Calculated properties

When Cu3VSe4 (P-43m) is calculated with DFT (r2SCAN), the net magnetic moment per f.u. is 0.00 Bohr magnetons.
We ran BLYP on Hf5Pd4V (Cmmm) (remark: another spin order may be lower) and found that its net magnetic moment per f.u. is 1.24 Bohr magnetons.
When MnCoGa (P3m1) is calculated with DFT (r2SCAN) (remark: the magnetic order is undecided), the net magnetic moment per f.u. is 1.06 Bohr magnetons.
When NiSi2S5 (I212121) is calculated with r²SCAN+rVV10, the net magnetic moment per f.u. is 0.00 Bohr magnetons.
When K2PtCl6-type H6K2Si is calculated with r²SCAN+rVV10, the net magnetic moment per f.u. is 0.00 Bohr magnetons.
We ran revPBE on monoclinic MoO2 (P21/c) and found that its net magnetic moment per f.u. is 0.00 Bohr magnetons.
When AuCa2Ge (Amm2) is calculated with DFT (PBEsol), the net magnetic moment per f.u. is 0.00 Bohr magnetons.
We ran vdW-DF-cx on BiAsF6 (R3) and found that its net magnetic moment per f.u. is 0.00 Bohr magnetons.
When Ru2SrTe5 (Pmn21) is calculated with DFT (r2SCAN), the net magnetic moment per f.u. is 0.00 Bohr magnetons.
We ran DFT (r2SCAN) on F6Rb3Tb (P21/c) (remark: 4f moments left out) and found that its net magnetic moment per f.u. is 0.00 Bohr magnetons.
We ran r²SCANh on Ga16La8O35Se (C2) and found that its net magnetic moment per f.u. is 0.00 Bohr magnetons.
When BaEuAsI (R3m) is calculated with r²SCAN+rVV10, the net magnetic moment per f.u. is 7.0 Bohr magnetons.
We ran MS2 on Cu2MnAl Heusler alloy (Fm-3m) and found that its net magnetic moment per f.u. is 3.66 Bohr magnetons.
When KMo5S9Se (P-1) is calculated with revTPSS, the net magnetic moment per f.u. is 0.00 Bohr magnetons.
When CoDyGe (Pnma) is calculated with DFT (r2SCAN) (remark: 4f moments left out), the net magnetic moment per f.u. is 0.00 Bohr magnetons.
When Co4FeSnZn2 (P4/mmm) is calculated with hybrid DFT (HSE06) (remark: another spin order may be lower), the net magnetic moment per f.u. is 8.90 Bohr magnetons.
We ran DFT (r2SCAN) on Pt2TiZn (I4/mmm) and found that its net magnetic moment per f.u. is 0.00 Bohr magnetons.
We ran DFT (r2SCAN) on MoSe4W (Cmc21) and found that its net magnetic moment per f.u. is 0.00 Bohr magnetons.
When cubic CrN is calculated with DFT (PBEsol) (remark: not the ground state), the net magnetic moment per f.u. is 1.73 Bohr magnetons.
We ran DFT (PBEsol) on Co3Cu4Sc2 (Fmmm) (remark: other calculations of this phase find no net moment) and found that its net magnetic moment per f.u. is 3.03 Bohr magnetons.
When VO (Pm-3m) is calculated with DFT (r2SCAN), the net magnetic moment per f.u. is 0.09 Bohr magnetons.
When BeN2Si (Pmc21) is calculated with DFT (r2SCAN), the net magnetic moment per f.u. is 0.00 Bohr magnetons.
We ran hybrid DFT (HSE06) on AlS3Ti (Pnma) (remark: another spin order may be lower) and found that its net magnetic moment per f.u. is 1.0 Bohr magnetons.
We ran hybrid DFT (HSE06) on CsLiMnTe2 (I-4m2) (remark: not the ground state) and found that its net magnetic moment per f.u. is 5.0 Bohr magnetons.
We ran DFT (PBEsol) on Sc2ZrBC3 (P4/mmm) and found that its net magnetic moment per f.u. is 0.00 Bohr magnetons.
We ran DFT (r2SCAN) on Ag2NiO2 (C2/m) and found that its net magnetic moment per f.u. is 0.76 Bohr magnetons.
When F6KNiRu (P1) is calculated with DFT (r2SCAN), the net magnetic moment per f.u. is 1.00 Bohr magnetons.
When FeO6TaTi (C2/m) is calculated with r²SCAN+U, the net magnetic moment per f.u. is 0.00 Bohr magnetons.
We ran DFT (r2SCAN) on B2O2S (P1) and found that its net magnetic moment per f.u. is 0.00 Bohr magnetons.
When BCCoGd (Cc) is calculated with DFT (PBEsol) (remark: another spin order may be lower), the net magnetic moment per f.u. is 6.92 Bohr magnetons.
When rock-salt ClRb is calculated with r²SCAN+rVV10, the net magnetic moment per f.u. is 0.00 Bohr magnetons.
We ran DFT (r2SCAN) on Al2TiSn3Ta2O16 (P2) and found that its net magnetic moment per f.u. is 0.00 Bohr magnetons.